DFT results

With r²SCAN, we obtain for dilithium metasilicate (#36) a net magnetic moment per formula unit of 0.00 μB.
With GGA-PBEsol, we obtain for MnFe₂Pb₃ (#65) (remark: another spin order may be lower) a net magnetic moment of 6.61 μB/formula unit.
Calculations on LiNi2H4 (Cmcm) with r²SCAN yield a total magnetic moment of 0.00 μB per formula unit.
With r²SCAN, we obtain for Mg₂IrAl (#216) a total spin moment of 0.00 μB/formula unit.
Calculations on L21 Ni₂TiSn with HSE yield a net moment of 0.00 μB/formula unit.
With r2SCAN+rVV10, we obtain for Mg3ZnS4 (Pmn21) a net magnetic moment per formula unit of 0.00 μB.
With r2SCAN+rVV10, we obtain for CsNaCrO₄ (#173) a total magnetic moment of 0.00 μB/formula unit.
With WC, we obtain for VSeO5 (Pnma) (remark: another spin order may be lower) a magnetic moment per formula unit of 1.00 μB.
Calculations on YbSiBr₆ (#147) with r2SCAN+rVV10 yield a magnetic moment of 0.00 μB/formula unit.
Calculations on LiZnSi (#216) with r²SCAN yield a net moment of 0.00 μB/formula unit.
Calculations on CsNbB₂O₆ (#31) with HSE06+D3 yield a total spin moment of 0.00 μB per formula unit.
With TM, we obtain for VRuCoGa (#99) (remark: another spin order may be lower) a magnetic moment per formula unit of 1.13 μB.
With r2SCAN+rVV10, we obtain for Na₂WCl₆ (#163) (remark: the magnetic order is undecided) a total magnetic moment of 2.00 μB per formula unit.
Calculations on Dy₂CuAu (#225) with SCAN+rVV10 (remark: another spin order may be lower) yield a magnetic moment of 9.74 μB/formula unit.
Calculations on Si3(BO3)4 (F-43c) with r2SCAN+rVV10 yield a total magnetic moment of 0.00 μB per formula unit.
With r²SCAN, we obtain for La8FeRh2 (C2/m) a total magnetic moment per formula unit of 0.00 μB.
With GGA-PBEsol, we obtain for BiSmCuO4 (I4mm) (remark: another spin order may be lower) a magnetic moment per formula unit of 4.84 μB.
With r2SCANh, we obtain for AgTeO₃ (#11) a net moment of 0.00 μB per formula unit.
Calculations on TeIBr (#14) with optB86b-vdW yield a net moment of 0.00 μB per formula unit.
With GGA-PBE, we obtain for Heusler Co₂NbAl a net magnetic moment of 2.0 μB/formula unit.
With optPBE-vdW, we obtain for Mo₃Al₃Co₂ (#25) a net magnetic moment of 0.36 μB/formula unit.
With r2SCAN+rVV10, we obtain for Cs₃Fe₂Cl₉ (#164) a net moment of 0.00 μB/formula unit.
Calculations on CsHfO(BO₃) (#189) with r²SCAN yield a magnetic moment per formula unit of 0.00 μB.
Calculations on PdRhO₄ (#14) with r²SCAN yield a magnetic moment of 1.00 μB/formula unit.
With optB86b-vdW, we obtain for TlSbF8 (Cmmm) a total spin moment of 0.00 μB/formula unit.
With r²SCAN, we obtain for FePt₄Zn (#123) (remark: another spin order may be lower) a magnetic moment of 4.00 μB per formula unit.
Calculations on ZrCrSb (#62) with HSE yield a magnetic moment per formula unit of 0.00 μB.
With r²SCAN, we obtain for Ti₅Sn₂B₈ (#187) a net moment of 0.00 μB per formula unit.
Calculations on CeGeSi (#109) with r²SCAN (remark: the magnetic order is undecided) yield a net magnetic moment per formula unit of 0.00 μB.
Calculations on Hf3ZrB4 (Pm) with r²SCAN yield a net magnetic moment of 0.00 μB/formula unit.
Calculations on MnCu₅Sb (#123) with HSE (remark: another spin order may be lower) yield a total spin moment of 4.67 μB per formula unit.
With r²SCAN, we obtain for Li₂Ge₃ON₄ (#8) a net magnetic moment of 0.00 μB per formula unit.